Ag2SnTe3 [Cmc21] | r²SCAN+rVV10 | field gradient Vzz (Ag): 3.55 ×10²¹ V/m² | field gradient's asymmetry (Ag): 0.39 | field gradient Vzz (Sn): -10.1 ×10²¹ V/m² | field gradient's asymmetry (Sn): 0.75
BaSrPdF6 [Aea2] | DFT-r2SCAN | strongest infrared line: 285 cm-1 | strongest infrared line's intensity: 361 km/mol | total infrared intensity: 1883 km/mol | highest polar longitudinal frequency: 566 cm-1